Calculated properties

Within r2SCAN with HSE06 band edges, interstitial Ag in β-Si3N4 (P63/m) is found to have a (0/+) charge transition level above the VBM of 4.46 eV, a (0/+) charge transition level below the CBM of 1.31 eV, a (−/0) charge transition level above the VBM of 4.65 eV and a (−/0) charge transition level below the CBM of 1.12 eV.